First-principles data

| compound | symmetry | case | functional | result |
|---|---|---|---|---|
| Mg2ZrPbO6 | R3 | on the lattice of Mg2ZrSnO6 | MACE-MPA-0 (machine-learned potential) | shear modulus (Hill average) 76.14 GPa; Young's modulus (Hill average) 197.9 GPa; elastic constant C11 277.9 GPa; elastic constant C12 127.8 GPa; elastic constant C13 108.7 GPa; elastic constant C33 240.6 GPa |
| YAgS2 | P-3m1 | - | PET-OMAD-S+D3(BJ) (machine-learned potential) | shear modulus (Hill average) 27.00 GPa; Young's modulus (Hill average) 72.73 GPa; elastic constant C11 126.4 GPa; elastic constant C12 56.15 GPa; elastic constant C13 51.45 GPa; elastic constant C33 143.3 GPa |
| Sr4Ir2NiPtGa8 | Cm | - | PET-OMat-S (machine-learned potential) | shear modulus (Hill average) 23.27 GPa; Young's modulus (Hill average) 61.72 GPa; highest zone-centre vibration of the computed cell 205.5 cm⁻¹; energy of mixing from Sr2IrPtGa4 and Sr2IrNiGa4 in the Amm2 structure 0.727 meV/atom; Poisson's ratio (Hill average) 0.326; longitudinal speed of sound in a polycrystal 3.482 km/s |
| Mo₂RhCu₅ | Amm2 | - | PET-OMat-S (machine-learned potential) | shear modulus (Hill average) 44.16 GPa; Young's modulus (Hill average) 122.2 GPa; Poisson's ratio (Hill average) 0.384; longitudinal speed of sound in a polycrystal 4.934 km/s; transverse speed of sound in a polycrystal 2.143 km/s; elastic Debye temperature 304.8 K |